When Zr10ON10 (P3) is calculated with r2SCAN, the cell volume V is 778.7 Å³ and the number of formula units Z is 3.
When PtNiGeSi (Pmc2_1) is calculated with PBEsol, the cell volume V is 111.9 Å³ and the number of atoms in the cell is 8.
We ran r2SCAN on Ba2Ta3O9 (P-3m1) and found that its cell volume V (14 atoms) is 195.7 Å³.
When Ag4CuNCl2 (Immm) is calculated with r2SCAN, the cell volume V is 315.8 Å³, the number of formula units Z is 2 and the volume per atom is 19.73 Å³.